Calculated properties

Crystal  Space group  System  Functional  Result
cryolite (AlF$_6$Na$_3$)  -  at 300 K  r²SCAN  single-grain lattice thermal conductivity κ$_l$ (a axis, 100 nm grain) 1.3 W/m-K; b-axis κ$_{ph}$ within one 100 nm crystallite 1.4 W/m-K; κ$_L$ along c in a single 100 nm grain 1.3 W/m-K
SSe$_3$Sn$_4$  Pm  -  r2SCAN+rVV10 and r2SCAN  Fröhlich coupling constant α for electrons 0.472; electron polaron binding energy 11 meV; electron polaron mass 0.30 m_0; hole Fröhlich parameter α$_h$ 0.565; hole polaron stabilization energy 14 meV; m$_{pol}$ (holes) 0.41 m_0